cubic Sr2Si in Fm-3m, #225, (1 1 1)-oriented surface, slab: large
functional: the study of adsorption in HSE06+D4 (starting from r2SCAN's structures)
remark: at this coverage
adsorption energy of hydrogen from HSE06 with the D4 dispersion correction: 0.03 eV

Hf4BN2 in C2/m, #12, (0 0 1)-oriented surface
functional: the study of adsorption in HSE06+D4 (starting from r2SCAN's structures)
adsorption energy of hydrogen from HSE06 with the D4 dispersion correction: -1.586 eV